Within r²SCAN+rVV10, HfTi₃N₂ (Amm2) is found to have a shear modulus of 113 GPa and a Young's modulus of 289 GPa.
Within r2SCAN, LaPd₂Ge₂ (I4/mmm) is found to have a shear modulus of 42.7 GPa, a Young's modulus of 114 GPa, a Poisson ratio of 0.33, a density of 8.48 g/cm³, a hydrostatic bulk modulus of 113 GPa and a universal anisotropy index of 0.30.
Within r2SCAN, NaInSn₂Sb₄ (I4̄) is found to have a shear modulus of 9 GPa and a Young's modulus of 24 GPa.
V₅Mn₃ (P4/mmm) was studied in r2SCAN, where its shear modulus equals 86.9 GPa, its Young's modulus equals 189 GPa, its Poisson ratio equals 0.09, its density equals 6.89 g/cm³, its hydrostatic bulk modulus equals 75.5 GPa and its universal anisotropy index equals 0.36.
TaNb₂Au (P4₂/mmc) was studied in r2SCAN, where its shear modulus equals 73 GPa and its Young's modulus equals 196 GPa.
Cs₆Fe₉O₁₆ (R32) was studied in r²SCAN+U, where its shear modulus equals 30 GPa and its Young's modulus equals 78 GPa.
HfTi2NiPd3As4 (Pm) was studied in r2SCAN, where its shear modulus equals 55.2 GPa, its Young's modulus equals 146 GPa, its Poisson ratio equals 0.33, its density equals 8.68 g/cm³, its hydrostatic bulk modulus equals 138 GPa and its universal anisotropy index equals 0.21.
Within r²SCAN+rVV10, Ca₄Te₃Se (Cmmm) is found to have a shear modulus of 29.4 GPa, a Young's modulus of 72.1 GPa, a Poisson ratio of 0.23, a density of 4.25 g/cm³, a hydrostatic bulk modulus of 44.1 GPa and a universal anisotropy index of 0.51.
Within r2SCAN, La2Pt2Sn (P4/mbm) is found to have a shear modulus of 32.1 GPa, a Young's modulus of 86.2 GPa, a Poisson ratio of 0.34, a density of 10.6 g/cm³, a hydrostatic bulk modulus of 91.6 GPa and a universal anisotropy index of 0.36.
Within r2SCAN, Ti₁₃Mn₅Cu₆O₄ (R3̄m) is found to have a shear modulus of 89 GPa and a Young's modulus of 221 GPa.
Within r2SCAN, Si₃As₄ (P4̄3m) is found to have a shear modulus of 46 GPa and a Young's modulus of 113 GPa.
edgarbaileyite (Hg₆Si₂O₇) was studied in r2SCAN, where its shear modulus equals 24.1 GPa, its Young's modulus equals 64.8 GPa, its Poisson ratio equals 0.34, its density equals 8.90 g/cm³, its hydrostatic bulk modulus equals 46.1 GPa and its universal anisotropy index equals 7.9. In the lab, it shows a density of 9.13 g/cm³ (edgarbaileyite, X-ray density).
α-Sr₂GeN₂ was studied in r2SCAN, where its shear modulus equals 40.0 GPa, its Young's modulus equals 101 GPa, its Poisson ratio equals 0.26, its density equals 4.91 g/cm³, its hydrostatic bulk modulus equals 68.5 GPa and its universal anisotropy index equals 0.07.
Within r2SCAN, Hf₆Pt₇Al₁₆ (Fm3̄m) is found to have a shear modulus of 90.6 GPa, a Young's modulus of 229 GPa, a Poisson ratio of 0.26, a density of 10.2 g/cm³, a hydrostatic bulk modulus of 161 GPa and a universal anisotropy index of 0.18.
PuGe₃ (Pm3̄m) was studied in r2SCAN, where its shear modulus equals 47 GPa.
Within r2SCAN, CoIrP (F4̄3m) is found to have a shear modulus of 103 GPa, a Young's modulus of 274 GPa, a Poisson ratio of 0.33, a density of 12.2 g/cm³, a hydrostatic bulk modulus of 270 GPa and a universal anisotropy index of 1.3.
La₃InS₆ (R3̄) was studied in r²SCAN+rVV10, where its shear modulus equals 16 GPa and its Young's modulus equals 44 GPa.
TaNiP₂ (Pnma) was studied in r2SCAN, where its shear modulus equals 110 GPa, its Young's modulus equals 277 GPa, its Poisson ratio equals 0.26, its density equals 9.18 g/cm³, its hydrostatic bulk modulus equals 193 GPa and its universal anisotropy index equals 0.23.
Within r²SCAN+rVV10, InSbTe₂ (R3m) is found to have a shear modulus of 14.7 GPa, a Young's modulus of 37.2 GPa, a Poisson ratio of 0.27, a density of 6.24 g/cm³, a hydrostatic bulk modulus of 26.3 GPa and a universal anisotropy index of 0.26.
Within r2SCAN, TaVWRu (F4̄3m) is found to have a shear modulus of 123 GPa, a Young's modulus of 320 GPa, a Poisson ratio of 0.30, a density of 14.2 g/cm³, a hydrostatic bulk modulus of 264 GPa and a universal anisotropy index of 0.32.
ScZr₄TiSi₄ (P4/m) was studied in r2SCAN, where its shear modulus equals 94.2 GPa, its Young's modulus equals 228 GPa, its Poisson ratio equals 0.21, its density equals 5.18 g/cm³, its hydrostatic bulk modulus equals 131 GPa and its universal anisotropy index equals 0.23.
Within r2SCAN, AlSnTaO₆ (P3̄1c) is found to have a shear modulus of 120 GPa, a Young's modulus of 305 GPa, a Poisson ratio of 0.27, a density of 7.29 g/cm³, a hydrostatic bulk modulus of 219 GPa and a universal anisotropy index of 0.11.
Within r²SCAN+rVV10, SrMg₂Sb₂ (P3̄m1) is found to have a shear modulus of 29.7 GPa, a Young's modulus of 72.3 GPa, a Poisson ratio of 0.22, a density of 4.20 g/cm³, a hydrostatic bulk modulus of 42.5 GPa and a universal anisotropy index of 0.18. As measured, it has a density of 4.2 g/cm³ (Al2CaSi2 type, X-ray density).
Sc₂Pd₃Zn₄ (C2/m) was studied in r2SCAN, where its shear modulus equals 40.8 GPa, its Young's modulus equals 110 GPa, its Poisson ratio equals 0.35, its density equals 7.96 g/cm³, its hydrostatic bulk modulus equals 119 GPa and its universal anisotropy index equals 1.9.
Ru₂Sb₃As (Pm) was studied in r2SCAN, where its shear modulus equals 92.0 GPa, its Young's modulus equals 224 GPa, its Poisson ratio equals 0.22, its density equals 8.73 g/cm³, its hydrostatic bulk modulus equals 130 GPa and its universal anisotropy index equals 0.51.
MoSi₂N₄ (R3m) was studied in r²SCAN+rVV10, where its shear modulus equals 87 GPa and its Young's modulus equals 213 GPa.
Within r2SCAN, Zr₂S (P6₃/mmc) is found to have a shear modulus of 67 GPa and a Young's modulus of 172 GPa.
CeOsSi (P4/nmm) was studied in r2SCAN, where its shear modulus equals 46.4 GPa, its Young's modulus equals 118 GPa, its Poisson ratio equals 0.27, its density equals 9.71 g/cm³, its hydrostatic bulk modulus equals 78.7 GPa and its universal anisotropy index equals 2.6.
Within r2SCAN, Na₂ZnB₆O₁₁ (C2/c) is found to have a shear modulus of 19.5 GPa, a Young's modulus of 52.9 GPa, a Poisson ratio of 0.36, a density of 2.79 g/cm³, a hydrostatic bulk modulus of 58.6 GPa and a universal anisotropy index of 4.0.
Within r²SCAN+U, GdFeO3-type BiMnO₃ is found to have a shear modulus of 60.8 GPa, a Young's modulus of 161 GPa, a Poisson ratio of 0.32, a density of 8.55 g/cm³, a hydrostatic bulk modulus of 148 GPa and a universal anisotropy index of 0.42. Measurements on BiMnO3 (perovskite) find a density of 8.43 g/cm³ (from unit-cell volume).
Within r2SCAN, La₂YNi₉ (R3̄m) is found to have a shear modulus of 46.1 GPa, a Young's modulus of 124 GPa, a Poisson ratio of 0.34, a density of 8.41 g/cm³, a hydrostatic bulk modulus of 128 GPa and a universal anisotropy index of 0.16.
BiTh₂N₂ (I4/mmm) was studied in r2SCAN, where its shear modulus equals 37.4 GPa, its Young's modulus equals 95.9 GPa, its Poisson ratio equals 0.28, its density equals 9.94 g/cm³, its hydrostatic bulk modulus equals 71.0 GPa and its universal anisotropy index equals 1.5. When it is measured, the density is 10.3 g/cm³ (U2N2Sb type, body-centered tetragonal, X-ray density).